DFT results

[r²SCAN+rVV10] PbAl2Se2S2 [Cccm, No. 66]: formation energy = -1.02 eV/atom
[DFT-r2SCAN] Sr2Pt4AuSi3 [P-4m2, No. 115]: nearest neighbours (Pt–Si) = 2.34 Å, nearest neighbours (Pt–Au) = 2.65 Å, nearest neighbours (Sr–Pt) = 3.25 Å